crystal & space group & functional & result \\
\hline
Ag2PdSn & Pm, monoclinic & PBEsol & volume of the conventional unit cell (8 atoms) 137.6 Å³; volume per atom 17.20 Å³ \\
SrAuSi & P63/mmc, hexagonal & r2SCAN & volume of the conventional unit cell (Z = 2) 147.1 Å³ \\
HfMo2O8 & P-3m1, trigonal & r2SCAN & volume of the conventional unit cell 182.5 Å³; number of formula units Z 1 \\
Li2PdF6 & P-31m & r2SCAN & volume of the conventional unit cell (Z = 1) 91.71 Å³ \\
Pd4CuIn & C2/m, monoclinic & BEEF-vdW & volume of the conventional unit cell (12 atoms) 192.5 Å³ \\
antifluorite Li2S & Fm-3m, cubic & LDA & volume of the conventional unit cell (12 atoms) 177.3 Å³; volume per atom 14.77 Å³ \\
Cd3ZnTe3Se & R3m, rhombohedral & SevenNet-0 (machine-learned potential) & volume of the conventional unit cell (hexagonal axes) 789.9 Å³; number of atoms in the cell 24; volume per atom 32.91 Å³ \\
Cr5W4 & P-3m1 & PET-OMat-S (machine-learned potential) & volume of the conventional unit cell 123.1 Å³; number of formula units Z 1; volume per atom 13.68 Å³ \\
Ir3Si2 & P-3m1, trigonal & SCAN & volume of the conventional unit cell 68.23 Å³; number of formula units Z 1 \\
TaMoO4 & P-421m, tetragonal & r²SCAN+U & volume of the conventional unit cell 144.1 Å³; number of atoms in the cell 12 \\
2H-LiNbSe2 & P63/mmc & r²SCAN+D4 & volume of the conventional unit cell (8 atoms) 144.1 Å³ \\
Sr2CaSbBr2Cl & P4/mmm, tetragonal & rev-vdW-DF2 & volume of the conventional unit cell (7 atoms) 248.0 Å³ \\